Within LDA (VWN), Pd5PtCo2 (P4/mmm, #123) (remark: another spin order may be lower) is found to have a net magnetic moment of 5.80 μB/formula unit.